Simulation summary

rhombohedral WSc4C4Te (space group R-3m, no. 166) was studied in r²SCAN, where its magnetic moment equals 0.00 μB/formula unit.
Within r²SCAN, monoclinic ZnFeY3 (space group C2/m, no. 12) is found to have a total magnetic moment per formula unit of 0.7 μB.
Within GGA-PBEsol, orthorhombic AlCo3Mn2 (space group Cmmm, no. 65) is found to have a net magnetic moment of 8.03 μB/formula unit.
Within r2SCAN+U, triclinic CrMgO3 (space group P-1, no. 2) (remark: the magnetic order is undecided) is found to have a magnetic moment per formula unit of 2.0 μB.
Sr2FeO4 (space group P4/nmm) was studied in r2SCAN+U+rVV10 (remark: the magnetic order is undecided), where its total spin moment equals 0.00 μB per formula unit.
Within r²SCAN, orthorhombic Al3HgAuPd3Ni (space group Amm2, no. 38) is found to have a net moment per formula unit of 0.00 μB.
Within r²SCAN, triclinic In3Zn7Mg2Li3Se2S13 (space group P1, no. 1) is found to have a total spin moment per formula unit of 0.00 μB.
Within r²SCAN, tetragonal Au4Pd2Sr (space group I4/mmm, no. 139) is found to have a magnetic moment of 0.00 μB/formula unit.
Within r²SCAN, monoclinic PuMgN2 (space group C2/m, no. 12) is found to have a magnetic moment of 0.00 μB/formula unit.
Within r²SCAN, tetragonal Co2NaAs2 (space group I4/mmm, no. 139) is found to have a total spin moment of 0.00 μB/formula unit.
Within r²SCAN, NaCl-type lutetium monotelluride is found to have a total magnetic moment of 0.00 μB/formula unit.
cubic AlNbNi2 (space group Fm-3m, no. 225) was studied in GGA-PBE, where its magnetic moment equals 0.00 μB/formula unit.